Calculated properties

Calculations on AgGaS2(110) (I-42d)/ZnGeP2(110) (I-42d) with r2SCAN+rVV10 with HSE06 band edges (remark: this method missed its lab check) yield a valence offset (film less substrate) of -0.75 eV and a conduction offset (film less substrate) of -0.34 eV.

With r2SCAN, we obtain for hexagonal Cr4 Ni1 Ti9 (P63/mmc) a field gradient Vzz (Ni) of 8.96 ×10²¹ V/m², a field gradient's asymmetry (Ni) of 0.00, a quadrupole coupling size (Ni) of 35.1 MHz and a highest NQR line (Ni) of 17.5 MHz.

With r2SCAN+U, we obtain for FeAl2O4 (I41/amd) a mean spins with what they induce (Fe) of 4 μB.

Calculations on ZnSiN2 (I-42d) with r2SCAN yield a strongest infrared line of 718 cm-1, a strongest infrared line's intensity of 1354 km/mol, a total infrared intensity of 4111 km/mol and a highest polar longitudinal frequency of 1020 cm-1.

Calculations on K2Cd(SeCN)4·2H2O (C2/c) with r2SCAN+rVV10 yield a mean Bader basin volume (Se) of 32.1 Å³.

With r2SCAN, we obtain for RaCa7Nb8O24(O2)4 (P1) a shear modulus of 33 GPa and a Young's modulus of 89 GPa.

With r2SCAN, we obtain for Y2HfZrN2O4 (C2) (remark: without LO-TO splitting) a top optical phonon of 841 cm-1.

With r2SCAN, we obtain for Ba2InHfO6 (Fm-3m) a states at the Fermi level of 0.55 per eV per atom.

Calculations on tetragonal As2 Cs2 O8 Th1 (I41/amd) with r2SCAN yield a mean electron mass of 0.57 m_e.

Calculations on trigonal Ga2 Rh3 Sc1 (P-3m1) with r2SCAN yield an interband ε2 (0.5 eV) of 24, an interband ε2 (0.75 eV) of 26, an interband ε2 (1 eV) of 27, an interband ε2 (1.25 eV) of 23, an interband ε2 (1.5 eV) of 21 and an interband ε2 (2 eV) of 17.

Calculations on In3Hf on amorphous HfO2 with r2SCAN (remark: a learned potential made the glass) yield a work function of the parted electrode of 3.99 eV and a unrelaxed work of separation of 0.922 J/m².

Calculations on orthorhombic H4 Li1 N2 Rb1 (Pnma) with HSE06 yield an electronic permittivity of 2.70, a refractive index of 1.64, a birefringence of 0.029, a reflectance below the gap of 0.059 and an electronic polarisability of 7.08 Å³ per formula unit.

With r2SCAN+rVV10 with HSE06 band edges, we obtain for Mg on Tb's site in Rb2TbScTe4 (P2/m) (in the growth that favours it most) (remark: further charges may be stable) a formation energy with Fermi level at valence band top (charge 0) of 0.86 eV and a formation energy with Fermi level at valence band top (charge -1) of 0.98 eV.

With r2SCAN, we obtain for monoclinic Se2 Sn1 Te2 Zn2 (P2) a lattice constant a of 5.847 Å, a lattice constant b of 5.839 Å, a lattice constant c of 5.941 Å, a density of 5.429 g/cm³, a mean distance to the nearest neighbour of 2.543 Å and a β of the conventional cell of 92.05 °.

Calculations on cubic Al4 As1 Sb3 (P-43m) with r2SCAN+rVV10 shifted to the HSE06 gap yield a refractive index at long wavelengths of 3.09, an electronic permittivity of 9.53, a refractive index at 589 nm of 3.50, an onset of direct absorption at 1 per μm of 1.74 eV, a calculated onset above band gap of 0.31 eV and an onset of direct absorption at 10 per μm of 2.80 eV.

Calculations on monoclinic Bi3 S3 Se1 (P21/m) with r2SCAN+rVV10 yield a states at Fermi level with spin-orbit coupling of 0.33 per eV per atom.

With r2SCAN, we obtain for MoSi2-type Hf2Cu (I4/mmm) an interband ε2 (3 eV) of 19 and an interband ε2 (5 eV) of 9.5.

With r2SCAN with HSE06 band edges, we obtain for the H interstitial (H_i) in monoclinic As3 N1 Sn2 Zn2 (C2) a transition level above valence band (+1/0) of 0.28 eV and a transition level below conduction band (+1/0) of 0.00 eV.

Calculations on tetragonal Ce1 Mn1 Si1 (P4/nmm) with r2SCAN yield a density of 5.88 g/cm³, an energy above competing phases of -59 meV/atom, a cohesive energy of 4.55 eV/atom and a states at Fermi level of 0.36 per eV per atom.

Calculations on the H interstitial (H_i) in monoclinic Ga4 Mg1 O7 (C2/c) with HSE06 yield a transition level above valence band (+1/-1) of 4.36 eV and a transition level below conduction band (+1/-1) of 0.14 eV.

With r2SCAN + SOC, we obtain for electron transport in calciotantite (CaTa4O11) a Seebeck coefficient at 900 K (doping 1e+18 per cm³) of -784 μV/K, a Seebeck coefficient at 900 K (doping 1e+19 per cm³) of -586 μV/K, a Seebeck coefficient at 900 K (doping 1e+20 per cm³) of -389 μV/K and a Seebeck coefficient at 900 K (doping 1e+21 per cm³) of -198 μV/K.

With r2SCAN + SOC, we obtain for tetragonal Ba1 Cd1 Sb2 (I4/mmm) (remark: The undoped crystal's own electrons and holes change the coefficient by 10 μV/K or more up to 10²⁰ per cm³ at 300 K, up to 10²¹ at 600 K and up to 10²¹ at 900 K, and the second set's often at heavier doping and lower temperature too. Those values, of which some even have their sign reversed, hang on the overlap, and on giving electrons and holes the same relaxation time. r2SCAN can close a real gap) a undoped Seebeck coefficient with scattering by density of states (300 K) of -58 μV/K, a undoped Seebeck coefficient with scattering by density of states (600 K) of -87 μV/K and a undoped Seebeck coefficient with scattering by density of states (900 K) of -97 μV/K.

Calculations on orthorhombic Ir1 Si1 Zr1(201) surface (Pnma) with r2SCAN yield a surface energy of 2.4 J/m2.

With r2SCAN, we obtain for LiEuTiO4 (Pbcm) an electrons per atom (filled shells, Eu 5d) of 1.2, a band centre from the valence band top (filled shells, Eu 5d) of -2.94 eV, an electrons per atom (filled shells, Eu 4f) of 6.2, a band centre from the valence band top (filled shells, Eu 4f) of -1.25 eV, an electrons per atom (filled shells, Ti 3d) of 2.0 and a band centre from the valence band top (filled shells, Ti 3d) of -3.92 eV.